With r²SCAN, we obtain for orthorhombic WRuO<sub>5</sub> (Amm2) a heat of formation of -1.69 eV atom⁻¹.
With r2SCAN+rVV10, we obtain for monoclinic TcAg<sub>3</sub>Br<sub>6</sub>Cl<sub>2</sub> (C2/m) an Ag 4d PDOS per atom integrated over occupied states of 9.8, an occupied Ag 4d band center relative to the Fermi level of -2.76 eV, a Tc 4d PDOS per atom integrated over occupied states of 5.3, an occupied Tc 4d band center relative to the Fermi level of -3.23 eV, a Br 4p PDOS per atom integrated over occupied states of 5.3 and an occupied Br 4p band center relative to the Fermi level of -2.64 eV.